r2SCAN run on Li2Ba3B12Se3 [P-4m2] finished: cell volume V (20 atoms) = 302.6 Å³
PBEsol run on SnSi3O8 [P3m1] finished: volume of the unit cell = 239.0 Å³, number of formula units Z = 1
rMS-RPBEl run on ZnCdSeTe [R3m] finished: unit-cell volume (hexagonal axes) = 352.1 Å³, number of atoms in the cell = 12, volume per atom = 29.34 Å³
PET-OMat-S (machine-learned potential) run on La2PtSi3 [Pmm2] finished: volume of the conventional unit cell = 132.2 Å³, number of atoms in the cell = 6
PET-OMAD-S (machine-learned potential) run on AgCu2Sn [P3m1] finished: volume of the conventional unit cell = 65.23 Å³, number of atoms in the cell = 4
SevenNet-l3i5+D3(BJ) (machine-learned potential) run on CuGaSeTe [I2_12_12_1] finished: unit cell volume (16 atoms) = 388.6 Å³
r2SCAN run on gallium(III) sulfide [Cm] finished: cell volume V = 483.8 Å³, number of atoms in the cell = 20
PET-OMAD-S (machine-learned potential) run on B3As2Sb [I-4m2] finished: conventional cell volume = 179.5 Å³, number of atoms in the cell = 12
rVV10 run on carbon dioxide [P4_2/mnm] (remark: doubtful: two programs disagree under rVV10) finished: conventional cell volume = 83.75 Å³, number of formula units Z = 2
MACE-MPA-0 (machine-learned potential) run on silicon carbide [P3m1] finished: unit-cell volume (Z = 5) = 105.7 Å³
r2SCAN run on germanium dioxide [I-42d] finished: volume of the conventional unit cell (Z = 4) = 191.9 Å³
r2SCAN run on K2AgAuSeS [Cm] finished: cell volume V (24 atoms) = 631.3 Å³
PBEsol run on RuO2 [P42/mnm] finished: unit cell volume (Z = 2) = 61.76 Å³
PBE run on AlB2-type ZrB2 [P6/mmm] finished: volume of the conventional unit cell = 30.87 Å³, number of formula units Z = 1, volume per atom = 10.29 Å³
r2SCAN run on YAg2Sn2 [I4/mmm] finished: cell volume V (Z = 2) = 233.5 Å³
r2SCAN run on KO3Br [R3m] finished: volume of the conventional unit cell (hexagonal axes, 15 atoms) = 251.7 Å³